Simulation summary

orthorhombic Mo₅P₃ [No. 38]; r2SCAN+rVV10; total magnetic moment 0.00 μB/formula unit
rhombohedral Cu₃CaSi₃GeO₁₂ [No. 148]; r2SCAN+rVV10 (remark: another spin order may be lower); magnetic moment 3.0 μB/formula unit
monoclinic ZrK₂Ge₂O₇ [No. 15]; r²SCAN; magnetic moment per formula unit 0.00 μB
orthorhombic Zn₄FeMn [No. 71]; PBEsol (remark: another spin order may be lower); magnetic moment per formula unit 5.19 μB
Ca2ThF6 [P63/mmc]; r2SCAN+rVV10; total spin moment 0.00 μB per formula unit
orthorhombic SrGa₂S₄ (strontium thiogallate) [No. 70]; r2SCAN+rVV10; magnetic moment 0.00 μB/formula unit
tetragonal BeRhCaSi₂ [No. 129]; PBE; net moment 0.00 μB/formula unit
orthorhombic Mn₂CoN₃ [No. 44]; r²SCAN; magnetic moment per formula unit 4.00 μB
orthorhombic Na₃SbS₄ (sodium thioantimonate) [No. 36]; r²SCAN; total magnetic moment 0.00 μB per formula unit
monoclinic Nb₃CuO₈ [No. 14]; r²SCAN; total magnetic moment 0.00 μB per formula unit
cubic VSr₂GeO₆ [No. 225]; HSE06 (remark: another spin order may be lower); net magnetic moment 1.0 μB per formula unit
monoclinic VTiNd₂O₆ [No. 14]; HSE06 (remark: 4f moments left out); magnetic moment 0.00 μB per formula unit